First-principles data

MgCu$_2$F$_8$ (#97) | hybrid DFT (HSE06) | unit cell volume 259.0 Å³ | number of atoms in the cell 22